compound & space group & system & theory & remark & result \\
\hline
IGZO & P2/m & hydrogen interstitial next to the hydrogen interstitial, ordered alloy structure & HSE06 & - & binding energy of the complex (H$_\text{i}$[1+] + H$_\text{i}$[1+] -> (H$_\text{i}$–H$_\text{i}$)[2+], positive means attraction) -0.26 eV \\
α-quartz silica & P3$_{2}$21 & zirconium substitutional on silicon next to a vacant silicon site & r2SCAN & Zr_Si–v_Si(-2) can rearrange into a lower defect; Zr_Si–v_Si(-2) may not be converged; Zr_Si–v_Si can rearrange into a lower defect; the host may rearrange around v_Si(-2) & binding energy of the complex (Zr$_\text{Si}$[0] + Vac$_\text{Si}$[2−] -> (Zr$_\text{Si}$–Vac$_\text{Si}$)[2−], positive means attraction) 2.57 eV \\
ZrSiO4 & I41/amd & vacancy of O next to a vacancy of Si & HSE06 & v_O–v_Si can rearrange into a lower defect; v_Si(0) can rearrange into a lower defect; the host may rearrange around v_Si(0); v_Si can rearrange into a lower defect & binding energy of the complex (neutral pair from neutral constituents, positive means attraction) 6.01 eV \\
hafnon (hafnium silicate) & - & phosphorus substitutional on silicon next to a vacant hafnium site & PBE0 & P_Si–v_Hf(-5) may not be converged; P_Si–v_Hf can rearrange into a lower defect; v_Hf(-4) may not be converged & binding energy of the complex (P$_\text{Si}$[1−] + Vac$_\text{Hf}$[4−] -> (P$_\text{Si}$–Vac$_\text{Hf}$)[5−], positive means attraction) 0.08 eV \\
zinc-blende ZnSe & F-43m & In on Zn's site next to Li on Zn's site & r2SCAN & - & binding energy of the complex (In$_\text{Zn}$[1+] + Li$_\text{Zn}$[1−] -> (In$_\text{Zn}$–Li$_\text{Zn}$)[0], positive means attraction) 0.39 eV \\
monoclinic HfO2 & P21/c & Ca on Hf's site next to La on Hf's site & r2SCAN & - & binding energy of the complex (Ca$_\text{Hf}$[2−] + La$_\text{Hf}$[1−] -> (Ca$_\text{Hf}$–La$_\text{Hf}$)[3−], positive means attraction) -0.29 eV \\
bixbyite yttrium oxide & - & germanium substitutional on yttrium next to an oxygen self-interstitial & HSE06 & some electrons of Ge_Y(-3) may be the host's own & binding energy of the complex (Fermi level at the conduction band minimum, positive means attraction) -1.10 eV \\
HZO & Pc & magnesium substitutional on hafnium next to a scandium substitutional on hafnium, ordered alloy structure & HSE06 & - & binding energy of the complex (Fermi level in the middle of the gap, positive means attraction) -0.28 eV; binding energy of the complex (Fermi level at the conduction band minimum, positive means attraction) -0.28 eV \\
alpha-quartz germanium dioxide & P3$_{1}$21 & nitrogen substitutional on oxygen next to the hydrogen interstitial & PBE0 & - & binding energy of the complex (N$_\text{O}$[1+] + H$_\text{i}$[1+] -> (N$_\text{O}$–H$_\text{i}$)[2+], positive means attraction) -0.68 eV; binding energy of the complex (N$_\text{O}$[0] + H$_\text{i}$[1+] -> (N$_\text{O}$–H$_\text{i}$)[1+], positive means attraction) 0.68 eV; binding energy of the complex (N$_\text{O}$[1−] + H$_\text{i}$[1+] -> (N$_\text{O}$–H$_\text{i}$)[0], positive means attraction) 2.82 eV \\
zinc telluride & - & vacant tellurium site next to a vacant tellurium site & r2SCAN & v_Te–v_Te can rearrange into a lower defect; v_Te can rearrange into a lower defect & binding energy of the complex (Vac$_\text{Te}$[2+] + Vac$_\text{Te}$[2+] -> (Vac$_\text{Te}$–Vac$_\text{Te}$)[4+], positive means attraction) -1.22 eV; binding energy of the complex (Vac$_\text{Te}$[0] + Vac$_\text{Te}$[2+] -> (Vac$_\text{Te}$–Vac$_\text{Te}$)[2+], positive means attraction) 0.57 eV; binding energy of the complex (Vac$_\text{Te}$[0] + Vac$_\text{Te}$[0] -> (Vac$_\text{Te}$–Vac$_\text{Te}$)[0], positive means attraction) 0.56 eV \\
rutile tin dioxide & P4$_{2}$/mnm & zinc substitutional on tin next to a zinc substitutional on tin & HSE06 & Zn_Sn–Zn_Sn(-4) may not be converged & binding energy of the complex (Fermi level at the conduction band minimum, positive means attraction) -1.52 eV \\
cubic boron nitride & - & oxygen substitutional on nitrogen next to a silicon substitutional on boron & HSE06 & - & binding energy of the complex (O$_\text{N}$[1+] + Si$_\text{B}$[1+] -> (O$_\text{N}$–Si$_\text{B}$)[2+], positive means attraction) -0.93 eV; binding energy of the complex (O$_\text{N}$[1−] + Si$_\text{B}$[1+] -> (O$_\text{N}$–Si$_\text{B}$)[0], positive means attraction) 2.02 eV \\
gallium nitride & - & carbon substitutional on gallium next to a nitrogen self-interstitial & HSE06 & - & binding energy of the complex (C$_\text{Ga}$[1+] + N$_\text{i}$[2+] -> (C$_\text{Ga}$–N$_\text{i}$)[3+], positive means attraction) 1.73 eV; binding energy of the complex (C$_\text{Ga}$[1+] + N$_\text{i}$[1+] -> (C$_\text{Ga}$–N$_\text{i}$)[2+], positive means attraction) 1.50 eV; binding energy of the complex (C$_\text{Ga}$[1+] + N$_\text{i}$[0] -> (C$_\text{Ga}$–N$_\text{i}$)[1+], positive means attraction) 2.32 eV; binding energy of the complex (C$_\text{Ga}$[1+] + N$_\text{i}$[1−] -> (C$_\text{Ga}$–N$_\text{i}$)[0], positive means attraction) 3.65 eV \\
hexagonal lanthanum oxide & - & germanium substitutional on lanthanum next to a nitrogen substitutional on oxygen & r2SCAN & - & binding energy of the complex (Ge$_\text{La}$[1+] + N$_\text{O}$[1−] -> (Ge$_\text{La}$–N$_\text{O}$)[0], positive means attraction) 1.04 eV \\